Simulation summary

According to LAK, cubic Fe7Pd in No. 229 (remark: doubtful) has a unit cell volume of 210.2 Å³, a number of formula units Z of 2 and a volume per atom of 13.14 Å³. At the GGA-PBEsol level, K2CrOCl5 in Cm shows a unit cell volume (Z = 2) of 462.2 Å³. At the rev-vdW-DF2 level, Mn2SbCl in P4mm shows a unit-cell volume (Z = 1) of 89.56 Å³. According to r²SCAN, Rh2TiSn in Fm-3m has a conventional cell volume (16 atoms) of 251.2 Å³. At the MACE-MPA-0 (machine-learned potential) level, hexagonal NiAg in No. 194 shows a unit cell volume of 58.35 Å³, a number of formula units Z of 2 and a volume per atom of 14.59 Å³. At the r²SCAN level, orthorhombic LiBe2BO4 in No. 31 shows a unit-cell volume (Z = 2) of 111.8 Å³. According to GGA-PBE, tetragonal SrBaRu2O6 in No. 121 has a volume of the unit cell of 256.2 Å³ and a number of atoms in the cell of 20. At the r2SCAN+rVV10 level, TaNi2In in Fm-3m shows a unit-cell volume of 227.4 Å³ and a number of formula units Z of 4. At the r²SCAN level, ZnTiNb2O8 in P2 shows a unit cell volume (Z = 1) of 132.5 Å³. At the r²SCAN level, tetragonal La2Cu3AuAs4 in No. 115 shows a unit cell volume (10 atoms) of 192.6 Å³. According to SevenNet-l3i5 (machine-learned potential), Cs2AuPbF6 in Fm-3m has a unit-cell volume (40 atoms) of 845.6 Å³. At the r²SCAN level, monoclinic ZrTiN in No. 12 shows a cell volume V of 172.8 Å³, a number of formula units Z of 4 and a volume per atom of 14.40 Å³. At the WC level, tetragonal TiNi6Ge in No. 123 shows a volume of the unit cell (8 atoms) of 89.43 Å³ and a volume per atom of 11.18 Å³. According to r2SCAN+D3(BJ), monoclinic VMoSe4 in No. 8 has a unit cell volume (Z = 2) of 238.9 Å³ and a volume per atom of 19.91 Å³. At the PET-MAD-S 1.6 (machine-learned potential) level, rock-salt GeS in Fm-3m shows a conventional cell volume of 159.1 Å³ and a number of atoms in the cell of 8. At the GGA-PBEsol level, InSbS2 in P-6m2 shows a unit cell volume of 101.3 Å³, a number of atoms in the cell of 4 and a volume per atom of 25.32 Å³. At the r2SCAN+D3(BJ) level, triclinic C18H12F4 in No. 2 shows a cell volume (34 atoms) of 335.6 Å³. According to r2SCAN+D3(BJ), rhombohedral BiGa3S2Te4 in No. 160 has a unit-cell volume (hexagonal axes) of 783.6 Å³, a number of formula units Z of 3 and a volume per atom of 26.12 Å³. According to PET-OMat-S (machine-learned potential), rhombohedral TiNiSi4 in No. 166 has a unit cell volume (hexagonal axes) of 267.2 Å³ and a number of formula units Z of 3. According to r²SCAN, cubic RhIrZnGe in No. 216 has a unit-cell volume (16 atoms) of 218.1 Å³ and a volume per atom of 13.63 Å³. According to rVV10, trigonal VPt2Se5Te in No. 156 has a unit-cell volume of 204.6 Å³, a number of atoms in the cell of 9 and a volume per atom of 22.73 Å³. According to GGA-PBEsol, cubic Mg4ReGa in No. 216 has a volume of the conventional unit cell (Z = 4) of 429.1 Å³. At the r2SCAN+rVV10 level, monoclinic SnMo2O5 in No. 15 shows a unit cell volume of 851.2 Å³ and a number of atoms in the cell of 64. According to GGA-PBE, tetragonal LiMg2Zr in No. 123 has a unit cell volume of 85.56 Å³, a number of atoms in the cell of 4 and a volume per atom of 21.39 Å³. At the EAM (force field) level, rhombohedral FePt2Ni in No. 160 shows a volume of the unit cell (hexagonal axes) of 156.4 Å³ and a number of formula units Z of 3. At the r²SCAN level, Si3CSe8 in C2 shows a unit cell volume of 707.9 Å³, a number of atoms in the cell of 24 and a volume per atom of 29.50 Å³. According to HISS, monoclinic TiCr5 in No. 12 has a unit-cell volume (Z = 2) of 141.0 Å³. According to GGA-PBEsol, Pb2CoPO6 in Fm-3m has a unit cell volume of 432.8 Å³ and a number of formula units Z of 4. At the r2SCAN+rVV10 level, cubic Sr15LaBi12Br4 in No. 229 shows a volume of the conventional unit cell of 2401 Å³, a number of formula units Z of 2 and a volume per atom of 37.51 Å³. According to r²SCAN, monoclinic Zn2HfZrN4 in No. 10 has a unit cell volume (8 atoms) of 89.83 Å³. According to PET-OMat-S+D3(BJ) (machine-learned potential), LiLa2RuO6 in P21/c has a conventional cell volume of 244.3 Å³ and a number of formula units Z of 2. At the GGA-PBEsol level, monoclinic Rb4PdPtSe4 in No. 12 shows a volume of the unit cell of 572.3 Å³ and a number of atoms in the cell of 20.